Within LDA, NbC (P-6m2) is found to have a volume of the conventional unit cell of 22.46 Å³ and a number of atoms in the cell of 2.
InGa3S4 (P3m1) was studied in PBE+D3(BJ), where its conventional cell volume equals 180.8 Å³ and its number of formula units Z equals 1.
Within r²SCAN, Ca2AuN (Cmcm) is found to have a conventional cell volume of 313.8 Å³ and a number of formula units Z of 4.
Within rigid-ion Morse (force field), GeSiO4 (I4_1md) is found to have a cell volume of 213.5 Å³ and a number of formula units Z of 4.
Within LDA, PbBe2Ge2 (P4/nmm) is found to have a unit cell volume of 162.2 Å³ and a number of atoms in the cell of 10.
Within SevenNet-l3i5 (machine-learned potential), LiBaBiICl5 (P1) is found to have a cell volume V of 294.6 Å³ and a number of formula units Z of 1.
Within r²SCAN, BiAlS3 (P21/m) is found to have a volume of the conventional unit cell (Z = 2) of 236.8 Å³.
MnNiAu (Imm2) was studied in r²SCAN, where its volume of the conventional unit cell (Z = 2) equals 84.78 Å³.
Within r²SCAN, SrAgO2 (C2/m) is found to have a conventional cell volume (16 atoms) of 246.6 Å³.
Within r²SCAN, Ba2LaAu3O7 (Pmmm) is found to have a conventional cell volume of 213.0 Å³ and a number of formula units Z of 1.
InAl4As2P3 (R3m) was studied in GFN1-xTB (tight binding), where its volume of the conventional unit cell (hexagonal axes) equals 669.8 Å³ and its number of formula units Z equals 3.
ordered LaIn0.5Ga0.5O3 (R-3) was studied in PBEsol, where its volume of the conventional unit cell (hexagonal axes) equals 384.4 Å³, its number of atoms in the cell equals 30 and its volume per atom equals 12.81 Å³.